When trigonal BaLaZn2Si2 [P-3m1] is calculated with r2SCAN, the magnitude of the La quadrupole coupling constant is 10.3 MHz, the maximum lanthanum nuclear quadrupole resonance (NQR) frequency is 2.21 MHz, the principal component of the electric field gradient at the zinc site is 7.19 ×10²¹ V/m², the zinc electric field gradient (EFG) asymmetry parameter is 0.00, the magnitude of the Zn quadrupole coupling constant is 21.2 MHz and the maximum zinc nuclear quadrupole resonance (NQR) frequency is 6.36 MHz. When trigonal Ba3NiRu2O9 [P-3m1] is calculated with r2SCAN+U, the magnitude of the Ru quadrupole coupling constant is 8.48 MHz and the maximum ruthenium nuclear quadrupole resonance (NQR) frequency is 2.54 MHz. When HfTiSi2As2 [P4mm] is calculated with r2SCAN, the magnitude of the Ti quadrupole coupling constant is 5.26 MHz, the maximum titanium nuclear quadrupole resonance (NQR) frequency is 1.13 MHz, the principal component of the electric field gradient at the silicon site is -4.46 ×10²¹ V/m² and the silicon electric field gradient (EFG) asymmetry parameter is 0.12. We ran r2SCAN on rhombohedral Ca2LaNi8Pt [R-3m] and found that its magnitude of the La quadrupole coupling constant is 45.4 MHz and its maximum lanthanum nuclear quadrupole resonance (NQR) frequency is 9.72 MHz. When TiVAl [P63/mmc] is calculated with r2SCAN, the magnitude of the V quadrupole coupling constant is 6.09 MHz, the maximum vanadium nuclear quadrupole resonance (NQR) frequency is 1.31 MHz, the principal component of the electric field gradient at the aluminum site is 1.47 ×10²¹ V/m², the aluminum electric field gradient (EFG) asymmetry parameter is 0.00, the magnitude of the Al quadrupole coupling constant is 5.20 MHz and the maximum aluminum nuclear quadrupole resonance (NQR) frequency is 1.56 MHz. When rhombohedral silver(I) cyanide (AgCN) [R3m] is calculated with r2SCAN+rVV10, the magnitude of the N quadrupole coupling constant is 2.66 MHz and the maximum nitrogen nuclear quadrupole resonance (NQR) frequency is 1.99 MHz. We ran r2SCAN on Co2NiZn [P4mm] and found that its magnitude of the Zn quadrupole coupling constant is 5.39 MHz and its maximum zinc nuclear quadrupole resonance (NQR) frequency is 1.62 MHz. We ran r2SCAN on MgTa2O6 [Pbcn] and found that its magnitude of the Ta quadrupole coupling constant is 1193 MHz and its maximum tantalum nuclear quadrupole resonance (NQR) frequency is 249 MHz. When tetragonal Ba2Pt4Ga3Ge [P-4m2] is calculated with r2SCAN, the magnitude of the Ge quadrupole coupling constant is 24.9 MHz and the maximum germanium nuclear quadrupole resonance (NQR) frequency is 4.15 MHz. When rhombohedral NaInI2 [R3m] is calculated with r2SCAN+rVV10, the magnitude of the In quadrupole coupling constant is 45.6 MHz and the maximum indium nuclear quadrupole resonance (NQR) frequency is 7.60 MHz. We ran r2SCAN on orthorhombic MgHfZnSn [Pmmm] and found that its magnitude of the Hf quadrupole coupling constant is 384 MHz, its maximum hafnium nuclear quadrupole resonance (NQR) frequency is 76.0 MHz, its principal component of the electric field gradient at the zinc site is -5.69 ×10²¹ V/m², its zinc electric field gradient (EFG) asymmetry parameter is 0.76, its magnitude of the Zn quadrupole coupling constant is 16.8 MHz and its maximum zinc nuclear quadrupole resonance (NQR) frequency is 4.62 MHz. We ran r2SCAN+rVV10 on PdZr2Te4 [C2/m] and found that its magnitude of the Zr quadrupole coupling constant is 14.6 MHz and its maximum zirconium nuclear quadrupole resonance (NQR) frequency is 4.37 MHz.